First-principles data

DFT-r2SCAN gives the (311) facet of spinel CdAl2S4 a surface formation energy of 0.61 J/m^2.
DFT-r2SCAN predicts that the (0001) facet of NbWMn4 (P6_3mc) has a surface formation energy of 2.72 J/m^2.
DFT-r2SCAN predicts that the (011) facet of Sr3Ca2LuAlSn5O18 (P2_1/m) has a surface formation energy of 0.97 J/m^2.
DFT-r2SCAN gives the (011) facet of LiSr2Zn (Amm2) a surface formation energy of 0.44 J/m^2.
r²SCAN+rVV10 predicts that the (310) surface of Cs3SbTe4 (I-43m) (remark: perhaps lowered by a distortion) has a surface formation energy of 0.26 J/m^2.
DFT-r2SCAN gives the (101) facet of Ba15GdMgSc15O40 (P1) a surface formation energy of 1.04 J/m^2.
DFT-r2SCAN gives the (01-2) facet of ZrTi7O16 (P1) a surface formation energy of 1.09 J/m^2.
DFT-r2SCAN predicts that the (101) facet of GdAg2Si2 (I4/mmm) (terminated by a half-occupied layer of Gd over Ag) has a surface formation energy of 1.36 J/m^2.
DFT-PBEsol gives the (100) facet of In2Sn5 (Immm) (film 6.7 angstroms in thickness) (remark: doubtful: the cells may differ in a second way, such as a distortion that only some of them made, so their differences needn't come from the stated change) a surface formation energy of 0.35 J/m^2.
DFT-r2SCAN gives the (10-10) facet of Re6OsIr (P-6m2) a surface formation energy of 3.09 J/m^2.
SevenNet-l3i5 (machine-learned potential) gives the (11-20) surface of Ge3Si6C (R3m) (5.6 Å film) (remark: doubtful: the cells may differ in a second way, such as a distortion that only some of them made, so their differences needn't come from the stated change) a surface formation energy of 0.62 J/m^2.
DFT-r2SCAN predicts that the (101) surface of TaPt3 (Pmmn) has a surface formation energy of 2.40 J/m^2.
DFT-r2SCAN gives the (011) surface of GePo2O6 (P21/c) a surface formation energy of 0.61 J/m^2.
r²SCAN+rVV10 predicts that the (110) facet of Ag2InGaTe4 (I-4) has a surface formation energy of 0.39 J/m^2.
DFT-r2SCAN predicts that the (100) facet of Sc4Rh7Ge6 (Im-3m) has a surface formation energy of 1.95 J/m^2.
DFT-r2SCAN gives the (116) facet of Y2NiAl4Ge2 (I4/mmm) (spin polarization neglected) a surface formation energy of 1.21 J/m^2.
r²SCAN+rVV10 gives the (100) facet of Cu2CdSnTe2Se2 (C2) a surface formation energy of 0.39 J/m^2.
DFT-PBEsol gives the (110) facet of Ti4CuZn (P4/mmm) (film 8.2 angstroms in thickness) a surface formation energy of 2.14 J/m^2.
DFT-r2SCAN gives the (010) surface of BaTa2O6 (Pbam) (ending in half a plane of Ba over O) a surface formation energy of 0.91 J/m^2.
DFT-r2SCAN gives the (20-1) facet of Y2PtZn (P2_1/m) a surface formation energy of 1.14 J/m^2.
r²SCAN+rVV10 predicts that the (31-1) surface of Ga(NO2)(NO3)4 (C2) (remark: may be polar) has a surface formation energy of 0.34 J/m^2.
DFT-r2SCAN gives the (211) facet of Zr2AlSi2 (P4/mbm) a surface formation energy of 1.38 J/m^2.
DFT-r2SCAN predicts that the (310) surface of Mg2Si5N8 (Cc) has a surface formation energy of 2.31 J/m^2.
r²SCAN+rVV10 predicts that the (201) facet of InSnF3 (Cm) has a surface formation energy of 0.28 J/m^2.
DFT-r2SCAN gives the (21-30) surface of TiReB (P-62m) a surface formation energy of 2.92 J/m^2.
DFT-r2SCAN predicts that the (001) surface of TaWB (Cmcm) (ending in TaWB over TaWB) has a surface formation energy of 4.00 J/m^2.
r²SCAN+rVV10 predicts that the (010) facet of NH4Sn(SO4)F (P2_1/c) (terminated by SnO over SO) has a surface formation energy of 0.30 J/m^2.
DFT-r2SCAN predicts that the (101) facet of CaGeO3 (I4_1/a) (remark: may be polar) has a surface formation energy of 1.45 J/m^2.
DFT-r2SCAN predicts that the (310) facet of Zr3TiO (Pm-3m) has a surface formation energy of 1.88 J/m^2.
DFT-r2SCAN gives the (101) facet of Y2SiSe (I4_1/amd) a surface formation energy of 0.96 J/m^2.
DFT (LDA) predicts that the (11-20) facet of Ir2CoAl (P3m1) (film 8.1 angstroms in thickness) (remark: doubtful: it includes the strain energy of another functional's geometry) has a surface formation energy of 2.73 J/m^2.
DFT-r2SCAN gives the (01-15) surface of Ca2AlSbO6 (R-3) (remark: may be polar) a surface formation energy of 1.51 J/m^2.